LiMg5Ti12O30 (space group Amm2, No. 38) / r²SCAN (remark: the magnetic order is undecided) / total magnetic moment 1.00 μB per formula unit
LiBa2Ca2N3 (space group P3m1) / rev-vdW-DF2 / total magnetic moment 0.00 μB per formula unit
MgGa2GeO6 (space group Imma, No. 74) / r²SCAN / total magnetic moment 0.00 μB per formula unit
MgNb2O6 (space group P21/c) / r²SCAN / total magnetic moment 0.00 μB per formula unit
Co2Rh3Pt4 (space group C2/m, No. 12) / r²SCAN / total magnetic moment 8.51 μB per formula unit
FeB2O3F2 (space group C2, No. 5) / r2SCAN+U / total magnetic moment 0.00 μB per formula unit
In3CrNi2O6 (space group C2/m, No. 12) / PBEsol (remark: another spin order may be lower) / total magnetic moment 4.95 μB per formula unit
CsFeTlF6 (space group Imma, No. 74) / r²SCAN / total magnetic moment 0.00 μB per formula unit
AgMg2GaSe4 (space group I-42m) / r2SCAN+rVV10 / total magnetic moment 0.00 μB per formula unit
CoIr3 (space group I4/mmm, No. 139) / PBEsol / total magnetic moment 0.00 μB per formula unit
CoIrAgCu (space group Pmm2, No. 25) / LDA (remark: another spin order may be lower) / total magnetic moment 1.82 μB per formula unit
VOSe (space group P21/c) / r2SCAN+rVV10 (remark: the magnetic order is undecided) / total magnetic moment 1.00 μB per formula unit
Rb2KNi2O4 (space group Cmcm, No. 63) / r²SCAN / total magnetic moment 0.00 μB per formula unit
Ba4Se3 (space group R-3m, No. 166) / r2SCAN+rVV10 (remark: the magnetic order is undecided) / total magnetic moment 0.1 μB per formula unit
NaVO2 (space group P6_3/mmc, No. 194) / r²SCAN / total magnetic moment 0.00 μB per formula unit
YbAgSi (space group P-62m, No. 189) / r²SCAN / total magnetic moment 0.46 μB per formula unit